## copper nickel fluoride (Cu2NiF5) (Cmcm)
r2SCAN+U results
stiffness matrix element C44: 19.7 GPa
stiffness matrix element C55: 14.4 GPa
stiffness matrix element C66: 8.6 GPa

## Ti2Ni3Zn intermetallic (P-3m1)
DFT (r2SCAN) results
stiffness matrix element C11: 273 GPa
stiffness matrix element C12: 129 GPa
stiffness matrix element C13: 115 GPa
stiffness matrix element C33: 286 GPa
stiffness matrix element C44: 42.2 GPa
stiffness matrix element C14: 21.3 GPa

## C10H10N2NaO4ReS2 (P-1)
r2SCAN+rVV10 results
stiffness matrix element C11: 21.3 GPa
stiffness matrix element C12: 14.6 GPa
stiffness matrix element C13: 12.1 GPa
stiffness matrix element C22: 36.1 GPa
stiffness matrix element C23: 10.2 GPa
stiffness matrix element C33: 32.0 GPa

## RbBa4P3O (I4/mcm)
r2SCAN+rVV10 results
stiffness matrix element C11: 67.8 GPa
stiffness matrix element C12: 14.4 GPa
stiffness matrix element C13: 19.3 GPa
stiffness matrix element C33: 70.3 GPa
stiffness matrix element C44: 18.3 GPa
stiffness matrix element C66: 14.7 GPa

## C4H6FKN2O6S (P-1)
r2SCAN+rVV10 results
stiffness matrix element C44: 8.0 GPa
stiffness matrix element C55: 6.2 GPa
stiffness matrix element C66: 13.1 GPa
stiffness matrix element C14: 5.6 GPa
stiffness matrix element C15: 1.6 GPa
stiffness matrix element C16: 0.4 GPa

## RbCrUO6 (P21/c)
r2SCAN+U results
stiffness matrix element C46: -5.4 GPa

## Zn5In intermetallic (P4/mmm)
DFT (r2SCAN) results
remark: elastically unstable
stiffness matrix element C11: 85.2 GPa
stiffness matrix element C12: 79.9 GPa
stiffness matrix element C13: 52.2 GPa
stiffness matrix element C33: 104 GPa
stiffness matrix element C44: -10.2 GPa
stiffness matrix element C66: 50.2 GPa

## FeNi3Pt (P-1)
DFT (r2SCAN) results
stiffness matrix element C44: 88.9 GPa
stiffness matrix element C55: 91.5 GPa
stiffness matrix element C66: 76.7 GPa
stiffness matrix element C14: 6.6 GPa
stiffness matrix element C15: -0.2 GPa
stiffness matrix element C16: 30.8 GPa

## ZrTi2Ru intermetallic (Immm)
DFT (r2SCAN) results
stiffness matrix element C11: 270 GPa
stiffness matrix element C12: 90.6 GPa
stiffness matrix element C13: 82.9 GPa
stiffness matrix element C22: 247 GPa
stiffness matrix element C23: 88.0 GPa
stiffness matrix element C33: 234 GPa

## FeRhAl2 intermetallic (P4/mmm)
DFT (r2SCAN) results
stiffness matrix element C11: 326 GPa
stiffness matrix element C12: 75.4 GPa
stiffness matrix element C13: 111 GPa
stiffness matrix element C33: 235 GPa
stiffness matrix element C44: 98.4 GPa
stiffness matrix element C66: 114 GPa

## Pd2Ga intermetallic (Pnma)
DFT (r2SCAN) results
stiffness matrix element C11: 193 GPa
stiffness matrix element C12: 148 GPa
stiffness matrix element C13: 116 GPa
stiffness matrix element C22: 238 GPa
stiffness matrix element C23: 153 GPa
stiffness matrix element C33: 253 GPa

## AcAuSbH (P3m1)
DFT (r2SCAN) results
stiffness matrix element C11: 148 GPa
stiffness matrix element C12: 50.1 GPa
stiffness matrix element C13: 41.0 GPa
stiffness matrix element C33: 96.3 GPa
stiffness matrix element C44: 44.4 GPa
stiffness matrix element C14: -24.0 GPa

## SnBi intermetallic (P4/nmm)
r2SCAN+rVV10 results
remark: elastically unstable
stiffness matrix element C11: 56.6 GPa
stiffness matrix element C12: 61.5 GPa
stiffness matrix element C13: 23.0 GPa
stiffness matrix element C33: 32.6 GPa
stiffness matrix element C44: 20.6 GPa
stiffness matrix element C66: 20.0 GPa

## Mg3TaRh4 intermetallic (R-3m)
DFT (r2SCAN) results
stiffness matrix element C11: 271 GPa
stiffness matrix element C12: 110 GPa
stiffness matrix element C13: 95.4 GPa
stiffness matrix element C33: 280 GPa
stiffness matrix element C44: 74.9 GPa
stiffness matrix element C14: -3.9 GPa

## barium tungsten molybdenum oxide (Ba2WMoO8) (I-4)
DFT (r2SCAN) results
stiffness matrix element C11: 98.3 GPa
stiffness matrix element C12: 56.9 GPa
stiffness matrix element C13: 44.9 GPa
stiffness matrix element C33: 86.3 GPa
stiffness matrix element C44: 28.6 GPa
stiffness matrix element C66: 35.0 GPa

## B-type Dy2Si2O7
DFT (r2SCAN) results
stiffness matrix element C11: 255 GPa
stiffness matrix element C12: 85.0 GPa
stiffness matrix element C13: 114 GPa
stiffness matrix element C22: 279 GPa
stiffness matrix element C23: 69.5 GPa
stiffness matrix element C33: 223 GPa

## Sr2Pd2Sn3 intermetallic (C2/m)
DFT (r2SCAN) results
stiffness matrix element C44: 40.2 GPa
stiffness matrix element C55: 20.5 GPa
stiffness matrix element C66: 21.1 GPa
stiffness matrix element C15: 6.2 GPa
stiffness matrix element C25: -0.4 GPa
stiffness matrix element C35: 9.0 GPa

## C14H11GdN2O11 (P-1)
r2SCAN+rVV10 results
stiffness matrix element C44: 12.6 GPa
stiffness matrix element C55: 10.7 GPa
stiffness matrix element C66: 20.7 GPa
stiffness matrix element C14: 3.4 GPa
stiffness matrix element C15: -7.7 GPa
stiffness matrix element C16: -6.5 GPa

## calcium iridium silicide (Ca2Ir2Si) (C2/c)
DFT (r2SCAN) results
stiffness matrix element C44: 36.0 GPa
stiffness matrix element C55: 50.8 GPa
stiffness matrix element C66: 60.2 GPa
stiffness matrix element C15: -22.5 GPa
stiffness matrix element C25: -2.9 GPa
stiffness matrix element C35: -13.2 GPa

## barium hafnium fluoride (Ba3HfF10) (Cmcm)
DFT (r2SCAN) results
stiffness matrix element C11: 99.9 GPa
stiffness matrix element C12: 48.3 GPa
stiffness matrix element C13: 51.6 GPa
stiffness matrix element C22: 96.5 GPa
stiffness matrix element C23: 44.7 GPa
stiffness matrix element C33: 100 GPa

## strontium iridium oxide (Sr2IrO4) (I4/mmm)
DFT (r2SCAN) results
stiffness matrix element C11: 276 GPa
stiffness matrix element C12: 126 GPa
stiffness matrix element C13: 69.7 GPa
stiffness matrix element C33: 264 GPa
stiffness matrix element C44: 61.2 GPa
stiffness matrix element C66: 47.9 GPa

## Sc3Co2 intermetallic (C2/m)
DFT (r2SCAN) results
stiffness matrix element C46: -3.8 GPa

## CoW(PO4)2 (P21/m)
r2SCAN+U results
stiffness matrix element C44: 39.9 GPa
stiffness matrix element C55: 37.1 GPa
stiffness matrix element C66: 27.4 GPa
stiffness matrix element C15: 8.5 GPa
stiffness matrix element C25: 11.8 GPa
stiffness matrix element C35: 5.9 GPa

## NiRh2Zn3 intermetallic (P-3m1)
DFT (r2SCAN) results
stiffness matrix element C11: 312 GPa
stiffness matrix element C12: 136 GPa
stiffness matrix element C13: 113 GPa
stiffness matrix element C33: 336 GPa
stiffness matrix element C44: 62.5 GPa
stiffness matrix element C14: 31.6 GPa

## gold indium arsenide (AuInAs2) (C2/m)
DFT (r2SCAN) results
stiffness matrix element C46: -8.8 GPa

## Ba3Sb2P (P-62m)
r2SCAN+rVV10 results
stiffness matrix element C11: 52.9 GPa
stiffness matrix element C12: 27.2 GPa
stiffness matrix element C13: 22.9 GPa
stiffness matrix element C33: 55.3 GPa
stiffness matrix element C44: 21.8 GPa

## AgIBr (P-1)
r2SCAN+rVV10 results
stiffness matrix element C44: 11.3 GPa
stiffness matrix element C55: 4.0 GPa
stiffness matrix element C66: 6.8 GPa
stiffness matrix element C14: -2.1 GPa
stiffness matrix element C15: -4.2 GPa
stiffness matrix element C16: -1.9 GPa

## TlC3ON3 (C2/c)
DFT (r2SCAN) results
stiffness matrix element C11: 24.0 GPa
stiffness matrix element C12: 7.1 GPa
stiffness matrix element C13: 4.7 GPa
stiffness matrix element C22: 20.8 GPa
stiffness matrix element C23: 12.3 GPa
stiffness matrix element C33: 22.6 GPa

## lead titanium oxide (Pb4TiO6) (Cc)
DFT (r2SCAN) results
stiffness matrix element C11: 56.4 GPa
stiffness matrix element C12: 11.8 GPa
stiffness matrix element C13: 32.2 GPa
stiffness matrix element C22: 51.1 GPa
stiffness matrix element C23: 19.2 GPa
stiffness matrix element C33: 70.5 GPa

## MgCo2Al intermetallic (P4/mmm)
DFT (r2SCAN) results
stiffness matrix element C11: 176 GPa
stiffness matrix element C12: 37.5 GPa
stiffness matrix element C13: 58.1 GPa
stiffness matrix element C33: 156 GPa
stiffness matrix element C44: 112 GPa
stiffness matrix element C66: 89.2 GPa

## Zr2Ag3In3 intermetallic (Pmmm)
DFT (r2SCAN) results
stiffness matrix element C44: 52.9 GPa
stiffness matrix element C55: 68.5 GPa
stiffness matrix element C66: 44.5 GPa

## Sr7Au5 intermetallic (C2/m)
DFT (r2SCAN) results
stiffness matrix element C11: 44.9 GPa
stiffness matrix element C12: 25.1 GPa
stiffness matrix element C13: 21.5 GPa
stiffness matrix element C22: 44.2 GPa
stiffness matrix element C23: 19.4 GPa
stiffness matrix element C33: 49.5 GPa